[r²SCAN] barium ytterbium rhenium oxide (Ba₂YbReO₆) in Fm3̄m, No. 225: occupation n_5p per Ba atom = 5.9, centre of gravity of the occupied Ba 5p states with respect to the Fermi energy = -13.18 eV, occupation n_5d per Yb atom = 1.2, centre of gravity of the occupied Yb 5d states with respect to the Fermi energy = -4.68 eV, occupation n_4f per Yb atom = 13.3, centre of gravity of the occupied Yb 4f states with respect to the Fermi energy = -1.20 eV
[r2SCAN+rVV10] cesium niobium indium arsenide (Cs₇NbIn₃As₅) in P1̄, No. 2: occupation n_5p per Cs atom = 5.9, Cs 5p-band center vs. VBM (occupied states) = -9.71 eV, occupation n_4d per Nb atom = 4.2, occupation n_5s per In atom = 1.5, In 5s-band center vs. VBM (occupied states) = -4.03 eV, occupation n_5p per In atom = 1.9
[r²SCAN] hafnium zirconium oxide (Hf₂Zr₂O) in P4/mmm, No. 123: occupation n_5d per Hf atom = 2.9, centre of gravity of the occupied Hf 5d states with respect to the Fermi energy = -1.52 eV, occupation n_4d per Zr atom = 3.0, centre of gravity of the occupied Zr 4d states with respect to the Fermi energy = -1.74 eV, occupation n_2p per O atom = 4.8, centre of gravity of the occupied O 2p states with respect to the Fermi energy = -7.17 eV
[r2SCAN+U] thallium lead nickel fluoride (Tl₂PbNiF₆) in Pmmn, No. 59: occupation n_6p per Pb atom = 0.7, Pb 6p-band center vs. VBM (occupied states) = -4.09 eV, occupation n_3d per Ni atom = 8.1, Ni 3d-band center vs. VBM (occupied states) = -1.96 eV, occupation n_2p per F atom = 5.7, F 2p-band center vs. VBM (occupied states) = -3.08 eV
[r²SCAN] La3Al4Si6 in P-3m1: occupation n_3p per Si atom = 3.0, centre of gravity of the occupied Si 3p states with respect to the Fermi energy = -3.34 eV
[r²SCAN] barium lanthanum iridium germanide (BaLaIr₄Ge₄) in P4/mmm, No. 123: occupation n_5d per Ir atom = 8.1, centre of gravity of the occupied Ir 5d states with respect to the Fermi energy = -3.31 eV, occupation n_4s per Ge atom = 1.4, centre of gravity of the occupied Ge 4s states with respect to the Fermi energy = -9.49 eV, occupation n_4p per Ge atom = 2.9, centre of gravity of the occupied Ge 4p states with respect to the Fermi energy = -4.01 eV
[r²SCAN] intermetallic Tb₁₁Pd₄In₉ in Cmmm, No. 65: occupation n_5d per Tb atom = 2.1, centre of gravity of the occupied Tb 5d states with respect to the Fermi energy = -2.15 eV, occupation n_4d per Pd atom = 9.2, centre of gravity of the occupied Pd 4d states with respect to the Fermi energy = -3.68 eV, occupation n_5s per In atom = 1.1, centre of gravity of the occupied In 5s states with respect to the Fermi energy = -5.80 eV
[r²SCAN] tungsten platinum nitride (W₃Pt₂N) in P4₁32, No. 213: occupation n_5d per W atom = 4.8, centre of gravity of the occupied W 5d states with respect to the Fermi energy = -3.48 eV, occupation n_5d per Pt atom = 8.8, centre of gravity of the occupied Pt 5d states with respect to the Fermi energy = -4.44 eV, occupation n_2p per N atom = 4.1, centre of gravity of the occupied N 2p states with respect to the Fermi energy = -6.71 eV
[r²SCAN] Hf2TiIrAu2Al3 in Amm2: occupation n_5d per Hf atom = 3.0, centre of gravity of the occupied Hf 5d states with respect to the Fermi energy = -2.50 eV, occupation n_3d per Ti atom = 2.8, centre of gravity of the occupied Ti 3d states with respect to the Fermi energy = -1.61 eV, occupation n_5d per Ir atom = 8.1, centre of gravity of the occupied Ir 5d states with respect to the Fermi energy = -3.46 eV
[r2SCAN+rVV10] potassium scandium neptunium sulfide (K₂Sc₂NpS₆) in C2/m, No. 12: occupation n_3p per K atom = 6.0, K 3p-band center vs. VBM (occupied states) = -13.27 eV, occupation n_3d per Sc atom = 1.6, occupation n_6d per Np atom = 2.4, occupation n_5f per Np atom = 3.9, Np 5f-band center vs. VBM (occupied states) = -0.54 eV
[r²SCAN] intermetallic Eu₂PdAuIn₄ in Amm2, No. 38: occupation n_5d per Eu atom = 1.6, centre of gravity of the occupied Eu 5d states with respect to the Fermi energy = -2.95 eV, occupation n_4f per Eu atom = 6.9, centre of gravity of the occupied Eu 4f states with respect to the Fermi energy = -0.31 eV, occupation n_4d per Pd atom = 9.3, centre of gravity of the occupied Pd 4d states with respect to the Fermi energy = -3.18 eV
[r²SCAN] intermetallic Sr₂Mg₁₂Au₇ in P6̄, No. 174: occupation n_5d per Au atom = 9.8, centre of gravity of the occupied Au 5d states with respect to the Fermi energy = -5.08 eV
[r2SCAN+U] lithium copper cobalt oxide (Li₄CuCo₅O₁₂) in C2, No. 5: occupation n_3d per Cu atom = 8.9, Cu 3d-band center vs. VBM (occupied states) = -4.63 eV, occupation n_3d per Co atom = 7.1, Co 3d-band center vs. VBM (occupied states) = -2.63 eV, occupation n_2p per O atom = 5.0, O 2p-band center vs. VBM (occupied states) = -3.15 eV
[r2SCAN+rVV10] C₆H₁₈I₄N₂Pb in P2₁/c, No. 14: occupation n_2p per N atom = 3.8, N 2p-band center vs. VBM (occupied states) = -8.62 eV, occupation n_1s per H atom = 0.6, H 1s-band center vs. VBM (occupied states) = -6.08 eV, occupation n_6s per Pb atom = 2.0, Pb 6s-band center vs. VBM (occupied states) = -6.91 eV
[r²SCAN] intermetallic ScIrIn₂ in Cmcm, No. 63: occupation n_3d per Sc atom = 1.7, centre of gravity of the occupied Sc 3d states with respect to the Fermi energy = -2.27 eV, occupation n_5d per Ir atom = 8.2, centre of gravity of the occupied Ir 5d states with respect to the Fermi energy = -2.63 eV, occupation n_5s per In atom = 1.1, centre of gravity of the occupied In 5s states with respect to the Fermi energy = -6.17 eV
[r2SCAN+rVV10] C₃₀H₂₂N₂S₆ in P1̄, No. 2: occupation n_2p per C atom = 2.7, C 2p-band center vs. VBM (occupied states) = -5.59 eV, occupation n_1s per H atom = 0.7, H 1s-band center vs. VBM (occupied states) = -6.07 eV, occupation n_2p per N atom = 2.9, N 2p-band center vs. VBM (occupied states) = -6.96 eV
[r²SCAN] V6InGa in Pm-3: occupation n_4s per Ga atom = 1.2, centre of gravity of the occupied Ga 4s states with respect to the Fermi energy = -7.07 eV, occupation n_4p per Ga atom = 2.8, centre of gravity of the occupied Ga 4p states with respect to the Fermi energy = -2.71 eV
[r²SCAN] intermetallic SrPdPtIn₂ in P4/nmm, No. 129: occupation n_4d per Pd atom = 9.4, centre of gravity of the occupied Pd 4d states with respect to the Fermi energy = -2.96 eV, occupation n_5d per Pt atom = 9.2, centre of gravity of the occupied Pt 5d states with respect to the Fermi energy = -3.12 eV, occupation n_5s per In atom = 1.3, centre of gravity of the occupied In 5s states with respect to the Fermi energy = -5.73 eV
[r²SCAN] intermetallic BaNi₃Sn₂ in P6₃/mmc, No. 194: occupation n_5p per Ba atom = 5.9, centre of gravity of the occupied Ba 5p states with respect to the Fermi energy = -13.97 eV, occupation n_3d per Ni atom = 8.9, centre of gravity of the occupied Ni 3d states with respect to the Fermi energy = -1.64 eV, occupation n_5s per Sn atom = 1.6, centre of gravity of the occupied Sn 5s states with respect to the Fermi energy = -7.65 eV
[r2SCAN+rVV10] C₂₆H₂₄Cl₂CoN₄O₈ in P1̄, No. 2: occupation n_2p per C atom = 2.5, C 2p-band center vs. VBM (occupied states) = -5.87 eV, occupation n_2p per O atom = 4.8, O 2p-band center vs. VBM (occupied states) = -4.50 eV, occupation n_3p per Cl atom = 5.1, Cl 3p-band center vs. VBM (occupied states) = -4.07 eV
[r2SCAN+rVV10] Sc2SnTe in I41/amd: occupation n_5s per Te atom = 1.7, centre of gravity of the occupied Te 5s states with respect to the Fermi energy = -12.26 eV, occupation n_5p per Te atom = 4.6, centre of gravity of the occupied Te 5p states with respect to the Fermi energy = -3.93 eV
[r²SCAN] yttrium platinum germanide (Y₂Pt₉Ge) in P4/mmm, No. 123: occupation n_4d per Y atom = 2.2, centre of gravity of the occupied Y 4d states with respect to the Fermi energy = -3.44 eV, occupation n_5d per Pt atom = 9.0, centre of gravity of the occupied Pt 5d states with respect to the Fermi energy = -3.21 eV, occupation n_4s per Ge atom = 1.6, centre of gravity of the occupied Ge 4s states with respect to the Fermi energy = -8.94 eV
[r²SCAN] LaPt6Ga4 in P-6m2: occupation n_4s per Ga atom = 1.2, centre of gravity of the occupied Ga 4s states with respect to the Fermi energy = -7.33 eV, occupation n_4p per Ga atom = 2.2, centre of gravity of the occupied Ga 4p states with respect to the Fermi energy = -4.26 eV
[r²SCAN] cubic BaSnO₃: occupation n_2p per O atom = 5.2, O 2p-band center vs. VBM (occupied states) = -1.69 eV